In$_3$P$_2$As in Pmn2$_1$, #31 by PET-MAD-S 1.6 (machine-learned potential) → unit cell volume 319.0 Å³, number of atoms in the cell 12
AlB2-type HoB$_2$ by vdW-DF2 → unit cell volume (Z = 1) 37.20 Å³, volume per atom 12.40 Å³
Mo$_2$N in P6$_3$/mmc, #194 by PET-MAD-S 1.6 (machine-learned potential) → unit cell volume 71.23 Å³, number of atoms in the cell 6, volume per atom 11.87 Å³
Sn$_3$Y$_4$Si in Amm2, #38 by r2SCAN meta-GGA → unit cell volume 417.6 Å³, number of formula units Z 2
Y3PSe2 in C2/m by N12 → unit cell volume 269.0 Å³, number of atoms in the cell 12
Zr3O in R-3c by r2SCAN+rVV10 → unit cell volume (hexagonal axes, Z = 6) 428.2 Å³
DyHCl in P4/nmm, #129 by r2SCAN meta-GGA → unit cell volume 103.1 Å³, number of formula units Z 2
Ge$_5$Si$_7$ in P3m1, #156 by GFN1-xTB (tight binding) → unit cell volume (Z = 1) 274.8 Å³
fluorite CeO$_2$ by DFT-LDA → unit cell volume (Z = 4) 154.3 Å³
CoPd$_3$ in P6$_3$/mmc, #194 by GGA-PBEsol → unit cell volume (Z = 2) 110.5 Å³
MgCu$_2$SiS$_3$Te in Cm, #8 by r2SCAN+rVV10 → unit cell volume (Z = 2) 325.5 Å³
WYBaNaO$_6$ in F-43m, #216 by r2SCAN meta-GGA → unit cell volume 572.0 Å³, number of atoms in the cell 40